Simulation summary

hexagonal Mo₂NbSe₄Te₂ in P6̄m2 | TM (remark: another spin order may be lower) | net moment per formula unit 0.72 μB
tetragonal Sn₄MgSe₅ in I4/m | r2SCAN+rVV10 | net moment per formula unit 0.00 μB
cubic tin(II) sulfide (SnS) in P2₁3 | r2SCAN | net moment per formula unit 0.00 μB
trigonal RuMn₂V₃ in P3̄m1 | r2SCAN | net moment per formula unit 0.52 μB
triclinic Ti₂Ba₂NF₉ in P1̄ | r2SCANh | net moment per formula unit 0.00 μB
tetragonal PdIrLu₂ in I4/mmm | r2SCAN | net moment per formula unit 0.00 μB
rhombohedral BiGeTe₃ in R3̄ | r2SCAN+rVV10 | net moment per formula unit 0.00 μB
InBi in Pm-3m | r2SCAN | net moment per formula unit 0.00 μB
MgB2C6 in P21/c | r2SCAN | net moment per formula unit 0.00 μB
tetragonal AlNi₅Mg₂B₂ in P4/mbm | r2SCAN | net moment per formula unit 0.36 μB
orthorhombic Bi₂ZnBa₂ in Pmmn | r2SCAN | net moment per formula unit 0.00 μB
tetragonal Ga₂Cd₂Sr in I4/mmm | r2SCAN | net moment per formula unit 0.00 μB
monoclinic Ca₃C₃Cl₂ in C2/m | r2SCAN+rVV10 | net moment per formula unit 0.00 μB
hexagonal Al₃Ni₂Er in P6/mmm | BEEF-vdW (remark: 4f moments left out) | net moment per formula unit 0.00 μB
Zn5Fe5GaGeS16 in P1 | r2SCAN | net moment per formula unit 25.00 μB
cubic PtMnAc₂O₆ in Fm3̄m | r2SCAN+U | net moment per formula unit 0.00 μB